DFT results

PBEsol+DMFT run on hexagonal titanium ditelluride (TiTe2) in No. 186, nanosheet, 1 ML finished: γ = 4.545 mJ/(mol K²)
PBEsol+DMFT run on monoclinic As3MoNb in No. 12, biaxial ε∥ = -2.4%, (100) plane finished: γ = 6.605 mJ/(mol K²)
PBEsol+DMFT run on Co4PdNi in Amm2 finished: γ = 104.10 mJ/(mol K²)
PBEsol+DMFT run on cubic Al3GaMn4Nb4Ru4 in No. 215 finished: γ = 102.90 mJ/(mol K²)